Simulation summary

formula	symmetry	method	magnetic moment [μB per formula unit]
tetragonal Ta4HgSe	#99	r2SCAN+rVV10	0.00
ZrSiTe	P4/nmm	r2SCAN+rVV10	0.00